## monoclinic GaGeS3 (C2/m)
HSE06 hybrid DFT results
calculated band-gap energy: 2.19 eV

## Co5Fe3 (Cmmm)
HSE06 hybrid DFT results
calculated band-gap energy: 0.00 eV

## LiGaAl3P3Se2 (Cmc21)
r2SCANh results
calculated band-gap energy: 2.83 eV

## cuprite (cuprous oxide), (311) facet, 3.8 Å thick film
HSE06 hybrid DFT results
calculated band-gap energy: 1.55 eV
observed: bulk Cu2O (cuprite, Pn-3m): band gap = 2.06 eV

## BaSBr (Immm)
HSE06 hybrid DFT results
calculated band-gap energy: 3.44 eV

## triclinic BaCr2Te4 (P-1)
r2SCAN meta-GGA results
calculated band-gap energy: 0.52 eV

## orthorhombic ordered Sn0.25Ge0.75O2 (Immm)
r2SCANh results
calculated band-gap energy: 3.21 eV

## rhombohedral InGa6P7 (R3m)
AK13 results
calculated band-gap energy: 2.06 eV

## monoclinic CuBrCl (P2/m)
r2SCAN+D3(BJ) results
remark: doubtful: so small a gap may close between the k-points
calculated band-gap energy: 0.04 eV

## orthorhombic Na2VBr2Cl2 (Cmmm)
HSE06 hybrid DFT results
calculated band-gap energy: 4.33 eV

## trigonal tristrontium dibismuthide(11-20) slab (P-3m1), 8.4 Å thick film
HSE06 hybrid DFT results
calculated band-gap energy: 0.53 eV

## BaCa2Zn (P4/mmm)
r2SCAN+SOC results
calculated band-gap energy: 0.00 eV